Crystal, Space group, Theory, Remark, Result
B2 CdAg, -, PBEsol, without LO-TO splitting, highest phonon wavenumber at q = 0 (without LO–TO splitting) 138 cm-1
Dy2Pt4Ga3, Cmce, r2SCAN, 4f moments left out, magnetization M 0.00 Bohr magnetons per atom